Simulation summary

InLuY$_2$Mg$_2$ (P-3m1) was studied in OFR2, where its density of electronic states g(E) within roughly 0.2 eV on either side of the Fermi level equals 0.778 states/eV per atom. Ag$_3$LiSi$_2$O$_6$ (Pca2$_1$) was studied in r2SCAN+rVV10, where its volumetric mass density equals 5.45 g/cm³, its energy relative to the most stable decomposition products equals 27 meV per atom and its cohesive energy equals 5.03 eV atom⁻¹. Within PBEsol, GaAu$_2$Sc (Fm-3m) is found to have a C$_{44}$ of 34.10 GPa, a free-carrier plasma energy averaged over all directions of 6.301 eV, a direction-averaged ρλ of 10.32 10⁻¹⁶ Ω m² and a Poisson's ratio (Hill) of 0.440. Within r2SCAN, Cu$_3$HfSc$_2$ (Cmmm) is found to have an Im ε$_{inter}$ at ħω = 3 eV of 8.6 and an Im ε$_{inter}$ at ħω = 5 eV of 7.6. Within r2SCAN+U, UGaSr$_2$O$_6$ (P2$_1$/c) is found to have a max. atomic-sphere spin moment m$_s$ of 0.88 Bohr magnetons, a mean spin splitting ⟨ΔE$_s$⟩ of the filled bands (topmost 1 eV) of 0.000 eV, an average spin splitting within 1 eV above the conduction band minimum of 0.006 eV and an altermagnetic stabilisation energy, min E$_{other}$ − min E$_{AM}$ of 0.0 meV per magnetic atom. V6AuGa (C2/m) was studied in r2SCAN, where its V$_{zz}$(Ga) equals 4.26 ×10²¹ V/m², its Ga-site field-gradient asymmetry parameter equals 0.07, its size of the Ga NMR quadrupolar coupling C$_Q$ equals 17.6 MHz and its highest Ga NQR frequency equals 8.82 MHz. Within r2SCAN, RbLiMg(BH4)4 (Aea2) is found to have a size of the Li NMR quadrupolar coupling C$_Q$ of 0.060 MHz, a highest Li NQR frequency of 0.032 MHz, a V$_{zz}$(Mg) of 0.71 ×10²¹ V/m², a Mg-site field-gradient asymmetry parameter of 0.74, a size of the Mg NMR quadrupolar coupling C$_Q$ of 3.43 MHz and a highest Mg NQR frequency of 0.948 MHz. C$_{18}$H$_4$I$_4$N$_4$S$_4$ (P-1) (at a pressure of 2 GPa) was studied in M06-HF, where its calculated min. direct gap equals 6.997 eV.